First-principles data

With GGA-PBEsol, we obtain for orthorhombic NiPdGe2 [Pmn21, #31] a unit cell volume of 116.4 Å³, a number of atoms in the cell of 8 and a volume per atom of 14.55 Å³.
Calculations on cubic Ni3FeSi8 [Pm-3m, #221] with r²SCAN yield a unit cell volume of 153.1 Å³, a number of formula units Z of 1 and a volume per atom of 12.76 Å³.
Calculations on orthorhombic HgCdZn2S3Se [Amm2, #38] with Stillinger-Weber (force field) yield a unit cell volume of 369.0 Å³ and a number of formula units Z of 2.
With GGA-PBE, we obtain for rhombohedral Zr2B2C [R-3m, #166] a unit cell volume (hexagonal axes, Z = 3) of 171.0 Å³.
Calculations on cubic BiCoZr [F-43m, #216] with PET-OMAD-S (machine-learned potential) yield a unit cell volume of 231.2 Å³ and a number of formula units Z of 4.
With HSE, we obtain for monoclinic Ni2PtCo3 [P2/m, #10] (remark: doubtful: the cell isn't fully relaxed) a unit cell volume (6 atoms) of 75.61 Å³ and a volume per atom of 12.60 Å³.
Calculations on tetragonal PdSc2La [P4/mmm, #123] with r²SCAN yield a unit cell volume of 95.32 Å³, a number of formula units Z of 1 and a volume per atom of 23.83 Å³.
Calculations on trigonal CuAg2Cs3F9 [P-3m1, #164] with r²SCAN yield a unit cell volume of 248.0 Å³ and a number of atoms in the cell of 15.
With HSE, we obtain for tetragonal CrNbC2 [P4/mmm, #123] a unit cell volume of 41.19 Å³ and a number of formula units Z of 1.
With r²SCAN, we obtain for triclinic Ga3Zn2Ge5 [P-1, #2] a unit cell volume (Z = 8) of 1588 Å³.
With r2SCAN+rVV10, we obtain for tetragonal CrBaAs [P4/nmm, #129] a unit cell volume of 152.9 Å³ and a number of formula units Z of 2.
Calculations on skutterudite cobalt triphosphide with r2SCAN+D3 yield a unit cell volume (Z = 8) of 448.0 Å³.
Calculations on monoclinic GeTaO3 [C2, #5] with MACE-MPA-0 (machine-learned potential) yield a unit cell volume of 331.3 Å³, a number of formula units Z of 4 and a volume per atom of 16.57 Å³.
Calculations on body-centered cubic molybdenum with GGA-PBEsol yield a unit cell volume of 30.64 Å³ and a number of atoms in the cell of 2.
Calculations on monoclinic Al4In4N2As3P3 [Cm, #8] with PET-MAD-S 1.6 (machine-learned potential) yield a unit cell volume of 670.3 Å³ and a number of formula units Z of 2.
With SevenNet-0 (machine-learned potential), we obtain for cubic IrBiBa2O6 [Fm-3m, #225] a unit cell volume of 635.2 Å³ and a number of atoms in the cell of 40.
Calculations on cubic Cu2Ni [Fm-3m, #225] with DFT-LDA yield a unit cell volume of 150.3 Å³ and a number of formula units Z of 4.
With r2SCAN+rVV10, we obtain for monoclinic SnFeLaBaO6 [Pc, #7] (remark: not the ground state) a unit cell volume (Z = 2) of 262.0 Å³.
Calculations on B2 NiMn [Pm-3m] with SevenNet-0 (machine-learned potential) yield a unit cell volume of 24.80 Å³ and a number of formula units Z of 1.
Calculations on BaMn2OTe2 [Pmmn] with r2SCAN+rVV10 yield a unit cell volume of 327.5 Å³, a number of atoms in the cell of 12 and a volume per atom of 27.29 Å³.
Calculations on tetragonal CuLaSb [I41md, #109] with MACE-MPA-0 (machine-learned potential) yield a unit cell volume (12 atoms) of 299.2 Å³.
Calculations on GaAl2N2P [Cm] with MS0 yield a unit cell volume (Z = 2) of 161.1 Å³.
With SOGGA, we obtain for Ca2IrZnC [P4/mmm] a unit cell volume (Z = 1) of 96.25 Å³.
With GGA-PBEsol, we obtain for PtCoO2 [R-3m] a unit cell volume (hexagonal axes, 12 atoms) of 121.1 Å³.